Simulation summary

Sc<sub>6</sub>As<sub>2</sub>PSb<sub>3</sub> (C2/m, No. 12) was studied in HSEsol+SOC, where its conventional cell volume (24 atoms) equals 522.6 Å³ and its volume per atom equals 21.77 Å³.
K<sub>2</sub>LaTh<sub>5</sub>O<sub>11</sub>N (Pm, No. 6) was studied in HSE06, where its conventional cell volume equals 326.8 Å³, its number of atoms in the cell equals 20 and its volume per atom equals 16.34 Å³.
Within r2SCAN, NaCl (I4/mmm, No. 139) is found to have a conventional cell volume (Z = 18) of 1221 Å³.
RuRh<sub>2</sub> (P-3m1, No. 164) was studied in PET-MAD-S 1.6 (machine-learned potential), where its conventional cell volume equals 40.79 Å³ and its number of formula units Z equals 1.
Bi<sub>3</sub>(TeO<sub>6</sub>)(BO<sub>3</sub>) (P6<sub>3</sub>, No. 173) was studied in B3LYP, where its conventional cell volume equals 413.0 Å³ and its number of formula units Z equals 2.
Within r2SCAN, high-pressure orthorhombic FeP<sub>4</sub> is found to have a conventional cell volume (20 atoms) of 281.6 Å³.
VFe<sub>2</sub>Ir (P4/mmm, No. 123) was studied in r2SCAN, where its conventional cell volume equals 51.36 Å³, its number of formula units Z equals 1 and its volume per atom equals 12.84 Å³.
Nb5MnAu4 (P4/mmm) was studied in HISS, where its conventional cell volume (Z = 1) equals 167.2 Å³.
Within rev-vdW-DF2, CaCdGe (P-62m, No. 189) is found to have a conventional cell volume of 205.3 Å³ and a number of formula units Z of 3.
Within r2SCAN, Co4Cu3 (I4/mmm) is found to have a conventional cell volume of 156.5 Å³ and a number of formula units Z of 2.
Within HSE06, ZnCd5S2SeTe3 (Cm) is found to have a conventional cell volume of 713.0 Å³ and a number of formula units Z of 2.
RbNdO<sub>2</sub> (R-3m, No. 166) was studied in SevenNet-l3i5 (machine-learned potential), where its conventional cell volume (hexagonal axes, Z = 3) equals 231.4 Å³.
Within r2SCAN, AgAu<sub>3</sub>Al<sub>2</sub> (Amm2, No. 38) is found to have a conventional cell volume (Z = 2) of 198.0 Å³ and a volume per atom of 16.50 Å³.
Cu<sub>2</sub>Ge (P4/nmm, No. 129) was studied in r2SCAN, where its conventional cell volume equals 81.42 Å³ and its number of atoms in the cell equals 6.
Within r2SCAN, Ga<sub>4</sub>Bi<sub>3</sub>Sb (P-43m, No. 215) is found to have a conventional cell volume of 249.6 Å³ and a number of formula units Z of 1.
Within B3LYP, Sr<sub>4</sub>AsSe<sub>2</sub>I (P2/m, No. 10) is found to have a conventional cell volume of 275.0 Å³, a number of atoms in the cell of 8 and a volume per atom of 34.37 Å³.
CeNiMg (P-62m, No. 189) was studied in PBEsol, where its conventional cell volume equals 176.8 Å³ and its number of formula units Z equals 3.
Within rev-vdW-DF2, Pb<sub>4</sub>S<sub>2</sub>SeTe (Pm, No. 6) is found to have a conventional cell volume of 237.0 Å³ and a number of atoms in the cell of 8.
Within PBEsol, ZnTa2O6 (P42/mnm) is found to have a conventional cell volume of 206.0 Å³, a number of atoms in the cell of 18 and a volume per atom of 11.45 Å³.
KNa<sub>2</sub>BP<sub>2</sub> (I4/mmm, No. 139) was studied in r2SCAN, where its conventional cell volume (12 atoms) equals 308.5 Å³ and its volume per atom equals 25.71 Å³.
Pd<sub>4</sub>Ag (R-3m, No. 166) was studied in EAM (force field), where its conventional cell volume (hexagonal axes, 15 atoms) equals 226.9 Å³ and its volume per atom equals 15.13 Å³.
Within PBEsol, Ba<sub>4</sub>Po<sub>3</sub>S (Pm-3m, No. 221) is found to have a conventional cell volume (8 atoms) of 332.2 Å³ and a volume per atom of 41.53 Å³.
Within MACE-MPA-0+D3(BJ) (machine-learned potential), Y2HfZrN2O4 (C2) is found to have a conventional cell volume of 264.6 Å³, a number of formula units Z of 2 and a volume per atom of 13.23 Å³.
SnV2O6 (P321) was studied in r2SCAN, where its conventional cell volume equals 280.8 Å³ and its number of atoms in the cell equals 27.
TlAlPAs (R3m, No. 160) was studied in PET-OMAD-S (machine-learned potential), where its conventional cell volume (hexagonal axes) equals 299.0 Å³ and its number of atoms in the cell equals 12.
Na<sub>3</sub>AsS<sub>4</sub> (I-43m, No. 217) was studied in PET-MAD-S 1.6+D3(BJ) (machine-learned potential), where its conventional cell volume (16 atoms) equals 336.4 Å³.
Within r2SCAN+rVV10, Mo<sub>32</sub>OS<sub>63</sub> (P3m1, No. 156) is found to have a conventional cell volume of 1729 Å³ and a number of atoms in the cell of 96.
HfZrSn2S8 (P2/m) was studied in rev-vdW-DF2, where its conventional cell volume (12 atoms) equals 273.1 Å³.
Al<sub>4</sub>NiAg<sub>3</sub> (R-3m, No. 166) was studied in SevenNet-0 (machine-learned potential), where its conventional cell volume (hexagonal axes) equals 378.9 Å³ and its number of atoms in the cell equals 24.
Hf6Zn7 (R-3m) was studied in MACE-MPA-0 (machine-learned potential), where its conventional cell volume (hexagonal axes) equals 685.4 Å³, its number of formula units Z equals 3 and its volume per atom equals 17.57 Å³.
Within r2SCAN, LaIr<sub>3</sub>In<sub>4</sub> (P4/mmm, No. 123) is found to have a conventional cell volume of 175.3 Å³ and a number of formula units Z of 1.
calcium-ferrite-type CaGa<sub>2</sub>O<sub>4</sub> was studied in r2SCAN, where its conventional cell volume equals 289.6 Å³ and its number of formula units Z equals 4.